Reported measurements

composition & method & Sommerfeld coefficient [mJ/(mol K²)] \\
\hline
YNi2B2C (normal state, from 8 T data) & experiment & 19.74 \\
UNi2Al3 (normal state, extrapolated to 0 K) & experiment & 150 \\
Ce (α) & experiment & 12.8 \\
Cu (low temperature) & experiment & 0.7431 \\
MoVC (hexagonal) & experiment & 3.15 \\
Nd & experiment & 58 \\
CeNiSn (extrapolated to 0 K from data above 7 K, before gap opens) & experiment & 201 \\
La (β) & experiment & 11.5 \\
Li2Pt3B (P4332, normal state in field above Hc2) & experiment & 9.6 \\
Mo (enriched isotope Mo-92) & experiment & 1.75 \\
U2Os3Al9 (Cmcm, Y2Co3Ga9 type, extrapolated to 0 K from paramagnetic regime above Néel temperature) & experiment & 239 \\
PuGa3 (R-3m, trigonal (R-3m), approximate value) & experiment & 100 \\
Pr1.5Ce0.5Sr2Cu2NbO10 (insulating cuprate) & experiment & 148.6 \\
K0.9Mo6O17 (purple bronze) & experiment & 1.599 \\
CePt3Si (approximate, from model fit in antiferromagnetically ordered range) & experiment & 400 \\
Sb (rhombohedral) & experiment & 0.105 \\